DFT results

| Compound | Symmetry | Case | Functional | Remark | Electron band mass [m_e] |
|---|---|---|---|---|---|
| triclinic Cu2ScAlS3Se | P1, no. 1 | - | HSE06 | doubtful | 0.68 |
| tetragonal Fr4Ca3Cl10 | I4/mmm, no. 139 | - | r²SCAN+rVV10 | - | 0.51 |
| Na2AgTlF6 | R3 | - | HSE06 | - | 0.60 |
| Pt3TeO8 | P63mc | - | r2SCAN | - | 1.30 |
| triclinic Yb3AgO6 | P-1, no. 2 | - | r2SCAN | - | 35.00 |
| monoclinic NaInZrSe3 | P21/m, no. 11 | - | r²SCAN+rVV10 | - | 0.82 |
| tetragonal Sr3AsClBr2 | P4/mmm, no. 123 | (001) in-plane biaxial strain of +1% | r2SCAN | - | 0.41 |
| tetragonal CsRbCa2As2 | P4mm, no. 99 | - | AM05 | - | 0.22 |
| tetragonal InGeMoO6 | P42nm, no. 102 | - | r²SCAN+U | - | 2.40 |
| Na4LiCl5 | C2/m | - | r2SCAN | - | 0.42 |
| CsKCd2Sb2 | P-3m1 | - | r²SCAN+rVV10 | - | 0.06 |
| tetragonal Ba4Bi2S | I4/mmm, no. 139 | - | r²SCAN+rVV10 | - | 0.39 |
| monoclinic Pr2(HPO3)3·H2O | P21/c, no. 14 | - | r2SCAN | - | 9.20 |
| monoclinic Fr2Rb3AtO6 | C2/m, no. 12 | - | r2SCAN | - | 0.60 |
| orthorhombic Al5Sb3Se3 | Pmm2, no. 25 | uniaxial strain ε = +1.6% along [010] | r²SCAN+D4 | - | 0.25 |
| tetragonal Cs2TeO4 | I4/mmm, no. 139 | - | LAK | doubtful | 0.71 |